Calculated properties

## YIrCu4 (space group F-43m, #216)
DFT-r2SCAN results
energy above the hull (EAH): 95 meV/atom
cohesive energy of the solid: 4.69 eV atom⁻¹
DOS at EF: 0.68 per eV per atom
γ_bare: 9.60 mJ/(mol K²)
ρ_calc: 10.53 g/cc
DFT+SOC formation energy: -0.215 eV atom⁻¹

## MgHf3N4 (space group Pm-3m)
DFT-PBEsol results
lowest zone-center optical phonon frequency (negative if imaginary): 141.4 cm⁻¹
average linear CTE at 300 K: 6.005 ×10⁻⁶ K⁻¹
Gruneisen gamma at 300 K: 1.675
Cp (300 K): 154.00 J/(mol K)
standard entropy at 298.15 K: 149.84 J/(mol K)

## hexagonal close-packed Ru
DFT-r2SCAN results
Cp at 300 K: 23.9 J/(mol K)
specific heat c at T = 300 K: 0.236 kJ/(kg K)
electronic heat capacity: 0.5 J/(mol K)
experiment: heat capacity = 23.3 J/(mol K) (hcp, 293 K)

## ThHfCo2H6 (space group R-3m, #166)
DFT-r2SCAN results
energy above the hull (EAH): 0.0 meV/atom
cohesive energy of the solid: 4.06 eV atom⁻¹
DOS at EF: 0.07 per eV per atom
γ_bare: 1.6 mJ/(mol K²)
ρ_calc: 9.63 g/cc
DFT+SOC formation energy: -0.480 eV atom⁻¹

## FePdS2 (space group P-6m2, #187), 8 GPa
PBEsol+DMFT results
electronic heat capacity coefficient: 10.316 mJ/(mol K²)

## Rh2PdGe2 (space group P4/mbm, #127)
DFT-r2SCAN results
energy above the hull (EAH): 79 meV/atom
cohesive energy of the solid: 5.00 eV atom⁻¹
DOS at EF: 0.38 per eV per atom
γ_bare: 4.50 mJ/(mol K²)
ρ_calc: 10.51 g/cc

## C4H16B2N2 (space group P-1, #2)
r²SCAN+rVV10 results
constant-volume heat capacity at 50 K: 38 J/(mol K)
constant-volume heat capacity at 100 K: 72 J/(mol K)
constant-volume heat capacity at 200 K: 130 J/(mol K)
constant-volume heat capacity at 298 K: 182 J/(mol K)
constant-volume heat capacity at 600 K: 326 J/(mol K)
constant-volume heat capacity at 1000 K: 434 J/(mol K)

## Nb3Co3N (space group Fd-3m, #227)
DFT-r2SCAN results
energy above the hull (EAH): 19 meV/atom
cohesive energy of the solid: 5.94 eV atom⁻¹
DOS at EF: 0.86 per eV per atom
γ_bare: 14.21 mJ/(mol K²)
ρ_calc: 8.66 g/cc

## AlPSe2S2 (space group C2)
r²SCAN+rVV10, harmonic results
remark: relaxed again to a c axis 19% shorter than its try's
r2SCAN first phonon gap ω_top/ω_bottom (no gap = 1): 1.17
E_ZPE (r2SCAN): 45.9 meV/atom
r2SCAN vibrational entropy at 298 K: 184.8 J/(mol K)

## HfTaN2 (space group P-3m1, #164)
DFT-PBEsol results
lowest zone-center optical phonon frequency (negative if imaginary): 124.3 cm⁻¹
average linear CTE at 300 K: 6.476 ×10⁻⁶ K⁻¹
in-plane (⊥ c) coefficient of linear thermal expansion at 300 K: 9.317 ×10⁻⁶ K⁻¹
CTE ∥ c at 300 K: 0.795 ×10⁻⁶ K⁻¹
Gruneisen gamma at 300 K: 1.958
Cp (300 K): 81.88 J/(mol K)

## ScPS (space group P4/nmm, #129)
DFT-r2SCAN results
energy above the hull (EAH): 45 meV/atom
cohesive energy of the solid: 5.01 eV atom⁻¹
DOS at EF: 0.09 per eV per atom
γ_bare: 0.63 mJ/(mol K²)
ρ_calc: 3.59 g/cc

## BaIrIn5 (space group P4/mmm)
DFT-r2SCAN results
energy above the hull (EAH): 93 meV/atom
cohesive energy of the solid: 3.39 eV atom⁻¹
DOS at EF: 0.32 per eV per atom
γ_bare: 5.18 mJ/(mol K²)
ρ_calc: 8.27 g/cc
DFT+SOC formation energy: -0.368 eV atom⁻¹

## orthorhombic LaInO3
DFT-r2SCAN results
constant-volume heat capacity at 50 K: 21.0 J/(mol K)
constant-volume heat capacity at 100 K: 51.0 J/(mol K)
constant-volume heat capacity at 200 K: 87.5 J/(mol K)
constant-volume heat capacity at 298 K: 104.0 J/(mol K)
constant-volume heat capacity at 600 K: 118.5 J/(mol K)
constant-volume heat capacity at 1000 K: 122.5 J/(mol K)

## LaIrSn3 (space group Pmn2_1, #31)
DFT-r2SCAN results
energy above the hull (EAH): 31 meV/atom
cohesive energy of the solid: 4.79 eV atom⁻¹
DOS at EF: 0.35 per eV per atom
γ_bare: 4.20 mJ/(mol K²)
ρ_calc: 8.88 g/cc
DFT+SOC formation energy: -0.622 eV atom⁻¹

## C14 Laves phase Mg2Cu3Si
DFT-r2SCAN results
energy above the hull (EAH): 0.0 meV/atom
cohesive energy of the solid: 3.54 eV atom⁻¹
DOS at EF: 0.21 per eV per atom
γ_bare: 2.88 mJ/(mol K²)
ρ_calc: 5.29 g/cc

## Ba4YMn3O12 (space group R-3m)
r²SCAN+U results
constant-volume heat capacity at 50 K: 92 J/(mol K)
constant-volume heat capacity at 100 K: 198 J/(mol K)
constant-volume heat capacity at 200 K: 336 J/(mol K)
constant-volume heat capacity at 298 K: 406 J/(mol K)
constant-volume heat capacity at 600 K: 470 J/(mol K)
constant-volume heat capacity at 1000 K: 488 J/(mol K)